| Formula | Space group | Case | Method | Result |
|---|---|---|---|---|
| monoclinic MnCr2S4 | C2/m | - | r2SCAN | Δa/a (%) per 1% ΔV/V 0.35; percent change in lattice parameter b per 1% change in volume 0.26; linear strain along c (%) per 1% increase in volume 0.31 |
| monoclinic Ca5SnSe6 | C2/m | T/K = 300 | r2SCAN+rVV10 | κ_lat 4.5 W/(m K); isotopically pure κ_ph 4.6 W/(m K); phonon thermal conductivity κ_ph in grains of size 100 nm 2.9 W/(m K); lattice thermal diffusivity 3.0 mm²/s; volumetric heat capacity at constant volume 1.52 MJ/(m³ K); anharmonic phonon line width in % of frequency (heat-capacity-weighted average) 1.4 |
| monoclinic LaV3O9 | P21/m | T/K = 300 | r2SCAN | upper cut-off frequency enclosing 50% of the integrated spectral thermal conductivity κ(ω) 59 cm^-1; upper cut-off frequency enclosing 90% of the integrated spectral thermal conductivity κ(ω) 378 cm^-1 |
| Ba2Y2O5 | C2/m | - | r2SCAN | stiffness coefficient c44 58.7 GPa; stiffness coefficient c55 56.0 GPa; stiffness coefficient c66 50.7 GPa; stiffness coefficient c15 -3.5 GPa; stiffness coefficient c25 2.4 GPa; stiffness coefficient c35 19.6 GPa |